Crystal; Space group; Functional; Result
Ti2AlN; P63/mmc; r2SCAN; "magnitude of CQ(Al) 14.4 MHz; Al NQR frequency ν_NQR (highest line) 4.31 MHz; principal component of the electric field gradient at the nitrogen site 0.22 ×10²¹ V/m²; ηQ(N) 0.00; magnitude of CQ(N) 0.108 MHz; N NQR frequency ν_NQR (highest line) 0.081 MHz"
Zr4RuPd; Cmmm; r2SCAN; "magnitude of CQ(Pd) 41.8 MHz; Pd NQR frequency ν_NQR (highest line) 12.5 MHz"
BaIrN; P42/mmc; r2SCAN; "magnitude of CQ(N) 2.27 MHz; N NQR frequency ν_NQR (highest line) 1.73 MHz"
HfMoAl6; P4/mmm; r2SCAN; "magnitude of CQ(Mo) 7.78 MHz; Mo NQR frequency ν_NQR (highest line) 2.33 MHz"